{"formula": "Bi3O4", "sg": "Fm-3m", "xc": "r²SCAN+rVV10", "net magnetic moment [μB/formula unit]": 0.00}
{"formula": "MgCu4In", "sg": "F-43m", "xc": "r2SCAN", "net magnetic moment [μB/formula unit]": 0.00}